First-principles data

P63/mcm Ti5Si3(10-10) contact on F-43m InP(110) by r²SCAN+rVV10 with HSE06 band edges (remark: this method failed a lab check: a barrier's change between two metals on one substrate) → electron barrier 0.41 eV, hole barrier 0.97 eV
CoIn3–c-BN(001) interface by r²SCAN with HSE06 band edges (remark: this method failed its lab check) → electron barrier 2.68 eV, hole barrier 3.10 eV